Compound & Symmetry & Case & Theory & Remark & Result \\
\hline
tetragonal InCuGeSe4 & I-4 & substitutional Sn on the In site & r²SCAN+rVV10 with HSE06 band edges & - & no. of unpaired e⁻ (charge +1) 0.00; no. of unpaired e⁻ (charge 0) 1; no. of unpaired e⁻ (charge -1) 0.00 \\
monoclinic Al2Ag2SeS3 & C2 & Se vacancy & r²SCAN with HSE06 band edges & - & no. of unpaired e⁻ (charge +2) 0.00; no. of unpaired e⁻ (charge 0) 0.00; no. of unpaired e⁻ (charge -1) 1 \\
trigonal barium calcium carbonate & P321 & substitutional N on the O site, Wyckoff position 6g (0.19, 0.51, 0.64) & r²SCAN with HSE06 band edges & further charges may be stable & no. of unpaired e⁻ (charge 0) 1; no. of unpaired e⁻ (charge -1) 0.00 \\
Mg2SnS4 & Pnma & Al on Mg's site, site 4a at 0 0 0 & r²SCAN with HSE06 band edges & - & no. of unpaired e⁻ (charge +1) 0.00; no. of unpaired e⁻ (charge 0) 1; no. of unpaired e⁻ (charge -1) 0.00 \\
Al4GeO8 & C2/m & Mg on Al's site, site 4i at 0.24 0 0.64 & r²SCAN with HSE06 band edges & further charges may be stable & no. of unpaired e⁻ (charge 0) 1; no. of unpaired e⁻ (charge -1) 0.00 \\
monoclinic monocalcium aluminate & P21/m & substitutional N on the O site, on the 2e position, fractional coordinates 0.14, 0.25, 0.07 & r²SCAN with HSE06 band edges & further charges may be stable & no. of unpaired e⁻ (charge +3) 0.00; no. of unpaired e⁻ (charge +1) 2; no. of unpaired e⁻ (charge 0) 1; no. of unpaired e⁻ (charge -1) 0.00 \\
monoclinic CdAg2GeTe2Se2 & C2 & substitutional Mn on the Ge site & r²SCAN+rVV10 with HSE06 band edges & further charges may be stable & no. of unpaired e⁻ (charge +1) 2; no. of unpaired e⁻ (charge -1) 4 \\
rhombohedral InScY2S6 & R3 & substitutional Mn on the Sc site & r²SCAN with HSE06 band edges & - & no. of unpaired e⁻ (charge +3) 3; no. of unpaired e⁻ (charge +1) 3; no. of unpaired e⁻ (charge 0) 4; no. of unpaired e⁻ (charge -1) 5 \\
cubic Zn3MgS4 & P-43m & S interstitial & r²SCAN with HSE06 band edges & - & no. of unpaired e⁻ (charge +2) 0.00; no. of unpaired e⁻ (charge +1) 1; no. of unpaired e⁻ (charge 0) 0.00; no. of unpaired e⁻ (charge -1) 1; no. of unpaired e⁻ (charge -2) 0.00 \\
tetragonal BeCd3Te4 & I-42m & Be vacancy & r²SCAN+rVV10 with HSE06 band edges & - & no. of unpaired e⁻ (charge 0) 0.00; no. of unpaired e⁻ (charge -1) 1; no. of unpaired e⁻ (charge -2) 0.00 \\
orthorhombic WLa2O6 & Pmn21 & La interstitial & r²SCAN with HSE06 band edges & further charges may be stable & no. of unpaired e⁻ (charge +3) 0.00; no. of unpaired e⁻ (charge +2) 1 \\